First-principles data

With r²SCAN, we obtain for the (11-21) surface of Co2TiIn (P63/mmc) a surface energy of 1.9 J/m².

With MVS, we obtain for Sc6O (P-31m) a density of states within about 0.2 eV of the Fermi level of 1.308 states/eV per atom.

With r²SCAN, we obtain for LaAg4Au (F-43m) an absorption of a small sphere in water (400 to 700 nm) of 22 μm²/μm³ and an absorption of a small sphere in water (700 to 1350 nm) of 7.6 μm²/μm³.

Calculations on Sc3Sb2S (P-3m1) with HSE yield a formation energy of -1.4 eV per atom.